Computed values

DFT-PBEsol run on CaI2 (space group Pnnm) finished: unit cell volume (Z = 2) = 238.5 Å³
EAM (force field) run on TiCu6Al (space group Pmm2) (remark: doubtful: it relaxed to a cell whose proportions differ from the given one's by over 8%) finished: unit cell volume (Z = 1) = 107.4 Å³
DFT-r2SCAN run on ZrTiAsTe (space group P3m1) finished: unit cell volume = 85.40 Å³, number of atoms in the cell = 4
WC run on Pb3SnZr2O9 (space group Cmmm) finished: unit cell volume = 425.4 Å³, number of atoms in the cell = 30
Tersoff (force field) run on BeO (space group P42/mnm) finished: unit cell volume (8 atoms) = 63.47 Å³
DFT-PBE run on CsAuI2 (space group I4/mcm) finished: unit cell volume (Z = 4) = 808.3 Å³
PET-OMAD-S (machine-learned potential) run on PdPtAg7 (space group P-6) finished: unit cell volume (Z = 1) = 146.8 Å³
r2SCAN+rVV10 run on GeS2-II finished: unit cell volume (Z = 4) = 279.7 Å³
DFT-r2SCAN run on Zr2PtIrSi2 (space group Pmn21) finished: unit cell volume (12 atoms) = 194.3 Å³, volume per atom = 16.19 Å³
DFT-PBEsol run on Sn2SeS (space group P4/mmm) finished: unit cell volume (4 atoms) = 100.0 Å³
DFT-PBEsol run on HgZnSe2 (space group P63mc) finished: unit cell volume = 204.6 Å³, number of formula units Z = 2
DFT-r2SCAN run on TlAgF6 (space group P4/mnc) finished: unit cell volume = 436.5 Å³, number of atoms in the cell = 32